Computed values

harmonic phonons (r2SCAN+U, with PBEsol+U's Born charges) predicts that triclinic Fe6Ti4O15 (space group P-1, no. 2) has a vibrational entropy at 298 K by r2SCAN+U of 440 J/(mol K). r2SCAN+rVV10 gives rhombohedral CdGa4Sb4Se (space group R3m, no. 160) a vibrational entropy (50 K) of 66 J/(mol K), a vibrational entropy (100 K) of 159 J/(mol K), a vibrational entropy (200 K) of 299 J/(mol K), a vibrational entropy (298 K) of 392 J/(mol K), a vibrational entropy (600 K) of 562 J/(mol K) and a vibrational entropy (1000 K) of 688 J/(mol K). PBEsol+DMFT predicts that the (100) surface of TiVS3 (space group P21/m) (11.4 Å film) has an electronic heat capacity coefficient γ of 29.145 mJ/(mol K²). r2SCAN+rVV10 predicts that amorphous GeAsSbTe (atomic ratio Ge:As:Sb:Te = 31:25:13:31) (remark: a learned potential made the glass) has a vibrational entropy at 300 K of 5.16 k_B per atom and a zero-point energy of 23.6 meV/atom. r2SCAN meta-GGA gives tetragonal LaCu3Si (space group I4mm, no. 107) an energy above hull of 55 meV/atom, a cohesive energy of 4.41 eV/atom, a states at Fermi level of 0.60 per eV per atom, an unenhanced Sommerfeld coefficient of 7.10 mJ/(mol K²) and a density of 6.95 g/cm³. r2SCAN+rVV10 predicts that orthorhombic BaSrMgSb2 (space group Cmc21, no. 36) has a vibrational entropy (50 K) of 36.0 J/(mol K), a vibrational entropy (100 K) of 91.5 J/(mol K), a vibrational entropy (200 K) of 166.0 J/(mol K), a vibrational entropy (298 K) of 213.5 J/(mol K), a vibrational entropy (600 K) of 299.0 J/(mol K) and a vibrational entropy (1000 K) of 362.5 J/(mol K). r2SCAN meta-GGA gives tetragonal Ti4ZnAl4 (space group I4/mmm, no. 139) an energy above hull of 64 meV/atom, a cohesive energy of 4.20 eV/atom, a states at Fermi level of 0.71 per eV per atom, an unenhanced Sommerfeld coefficient of 15.12 mJ/(mol K²) and a density of 4.24 g/cm³. PBEsol+DMFT gives tetragonal PrMo2Si2C (space group P4/mmm, no. 123) an electronic heat capacity coefficient γ of 7.908 mJ/(mol K²).